First-principles data

Formula  Symmetry  Case  Functional  Remark  Result
Ta4CTe5  C2/m  -  DFT-r2SCAN  -  mean Bader basin volume (Ta) 14.7 Å³; mean Bader basin volume (C) 12.2 Å³; mean Bader basin volume (Te) 32.7 Å³
GaInMgF6  P312  -  DFT-r2SCAN  -  highest polar longitudinal frequency 559 cm-1
SrCaCdAs2  Cmc21  -  r2SCAN+rVV10  -  calculated least direct gap 1.15 eV
Bi2Sc3ZrLa4Sb2  C2  -  HSEsol  -  calculated band gap 0.00 eV
CdNaP  P-6m2  -  DFT-HSE06  -  calculated smallest direct gap 0.807 eV
saltonseaite (K3NaMnCl6)  R-3c  -  r2SCAN+U+rVV10  -  Curie Weiss temperature -2.3 K
AlAu  P213  in the PdAl lattice  EAM (force field)  without LO-TO splitting  highest zone-center phonon 288 cm-1
Co2Sc2Mg3  C2/m  ε = -2.4% along [001], all other strain components zero  DFT-PBEsol  -  calculated band gap 0.00 eV